First-principles data

[HSE06] GeVO4 (I41md), (310) surface, ending in 2 O over GeV, from the bulk band edges: VBM depth below vacuum = 8.1 eV
[r2SCAN+U+rVV10 shifted to the HSE06 gap] KCu2TiCl8 (P-1): refractive index n (λ → ∞) = 2.29, high-frequency dielectric constant = 5.23, index of refraction n for 589 nm light = 1.97, optical birefringence (λ → ∞) = 0.563, Δn(589 nm) = 0.473, photon energy hν at the 1 per micron onset of direct absorption = 0.93 eV
[r2SCAN+rVV10] wurtz-stannite AgCd2GaS4(110) covered by hexagonal ZnO(0001)A, lattice match 2: W_sep = 1.32 J/m^2, shortest nearest-neighbour distance across the interface = 2.23 Å, dipole potential step across the interface = -1.25 eV
[r2SCAN+U] YBiNi2O6 (R3), for T = 300 K: frequency below which phonons contribute 50% of κ_L in 100 nm grains = 74 cm-1, frequency below which phonons contribute 90% of κ_L in 100 nm grains = 151 cm-1
[HSE06] epsilon-Ag3Sn, -2% (100) biaxial strain: theoretical band gap E_g = 0.0 eV; vs lab value: unstrained Ag3Sn (Pmmn): band gap = 0 eV (a metal, no gap)
[r2SCAN+rVV10 shifted to the HSE06 gap] HgZnSe2 (P-4m2): refractive index n (λ → ∞) = 2.85, high-frequency dielectric constant = 8.12, index of refraction n for 589 nm light = 2.98, optical birefringence (λ → ∞) = 0.011, Δn(589 nm) = 0.141, photon energy hν at the 1 per micron onset of direct absorption = 0.94 eV
[r2SCAN+rVV10] La6SeS5 (C2/m): plasma energy ħω_p = 4.69 eV, Fermi-surface rms average of v_F = 6.07 ×10⁵ m/s, ρ_0λ product = 14.5 ×10⁻¹⁶ Ω m², ħω_p,min = 4.34 eV, maximum plasma frequency = 4.86 eV, ρλ product along the best axis = 13.6 ×10⁻¹⁶ Ω m²
[r²SCAN] LiLu2IrO6 (P21/c): ⟨q_Bader⟩(Li) = 0.90 e, ⟨q_Bader⟩(Lu) = 2.22 e, ⟨q_Bader⟩(Ir) = 1.95 e, ⟨q_Bader⟩(O) = -1.22 e